At the G0W0@PBEsol level, Hf₄KSe₈ (space group R3̄m) (start: PBEsol) shows a quasiparticle residue Z_F at the Fermi surface in G₀W₀ starting from PBEsol of 0.623, a G0W0 band narrowing at the Fermi level (PBEsol starting point) of -18 % and an occupied quasiparticle bandwidth from one-shot GW on PBEsol of 0.32 eV.